{"compound": "monoclinic Ti2Ge2O7", "space_group": "C2/m, #12", "method": "GGA-PBEsol", "remark": "another spin order may be lower", "total spin moment [μB/formula unit]": 0.54}
{"compound": "monoclinic LiBrCl2", "space_group": "C2/m, #12", "method": "r2SCAN+rVV10", "total spin moment [μB/formula unit]": 0.00}